crystal; space group; system; functional; defect's acceptor level, above the valence-band top [eV]; defect's deepest level, from the nearer band edge [eV]
Sr12Ga4Al10O32Te; I-4; Na on Sr's site; r2SCAN, against HSE06's band edges; 1.08; 1.08